First-principles data

## Ga2AlPAs2 (space group I-4m2)
DFT-LDA results
lowest zone-center optical phonon frequency (negative if imaginary): 79.77 1/cm

## In3AlSb4 (space group Pm)
DFT (r2SCAN) results
lowest zone-center optical phonon frequency (negative if imaginary): 32.92 1/cm